Simulation summary

With DFT (r2SCAN), we obtain for AlBW2 (P63/mmc) a W 5d partial density of states at the Fermi level per eV per W atom of 0.94, an Al 3p partial density of states at the Fermi level per eV per Al atom of 0.11 and a B 2p partial density of states at the Fermi level per eV per B atom of 0.046. Calculations on Ga2O3Ta (P21/c) with DFT (r2SCAN) yield a crystallographic density Dx of 7.54 g cm⁻³, a decomposition energy (negative if stable) of 104 meV atom⁻¹, a cohesive energy Ec of 5.69 eV per atom and a density of states at the Fermi level of 0.13 per eV per atom. Calculations on Ga2NV3 (P4132) with r²SCAN+DMFT at 600 K with a fixed double counting yield a proportion of states on the magnetic ions at the poorer edge of the DMFT band gap, defined as 0 if the gap is absent or set by a broad band of 0.00 %. With DFT (r2SCAN), we obtain for AlBN2 (P3m1) (at 5 GPa) a lowest ω_opt(Γ) (< 0 if imaginary) of 318.3 cm^-1, a mean phonon thermal conductivity κph at a temperature of 300 K of 34.26 W/mK, a phonon thermal conductivity perpendicular to the c-axis at room temperature of 27.68 W/mK, a lattice thermal conductivity κL along c at room temperature of 47.44 W/mK and an average lattice thermal conductivity of the isotopically pure crystal at room temperature of 34.58 W/mK. Calculations on S4Se2W3 (P3m1) with HSE06 + SOC yield an a-axis Seebeck coefficient αa (undoped, T = 600 K) of -265 μV K⁻¹ and an a-axis Seebeck coefficient αa (undoped, T = 900 K) of -212 μV K⁻¹. Calculations on Cu3Se4Zr (P-43m) with DFT (r2SCAN) yield a Cu 3d partial density of states at the Fermi level per eV per Cu atom of 1.01, a Zr 4d partial density of states at the Fermi level per eV per Zr atom of 0.53 and a Se 4p partial density of states at the Fermi level per eV per Se atom of 1.05. With DFT (PBEsol), we obtain for Br2CaH2O2Pb (Cm) (remark: without LO-TO splitting) a maximum zone-center phonon frequency (no LO-TO splitting) of 3606 cm^-1. Calculations on Sr3WO6 (R-3c) with DFT (r2SCAN) yield an atomic volume of 15.5 Å³/atom.